formula & space group & method & result \\
\hline
Cs₂Rb₂TeHI & Imm2, No. 44 & PBEsol & volume of the conventional unit cell (14 atoms) 595.2 Å³ \\
K₂NaAg₃(CN)₆ & P3̄1m, No. 162 & r2SCAN & conventional cell volume 356.8 Å³; number of atoms in the cell 18 \\